Calculated properties

Crystal & Symmetry & Functional & Solar absorptance of a flat surface [%] & Visible light transmittance of a film 200 nm thick [%] \\
\hline
orthorhombic Sc$_{3}$AsS$_{2}$ & Immm, #71 & r²SCAN & 48 & 2 \\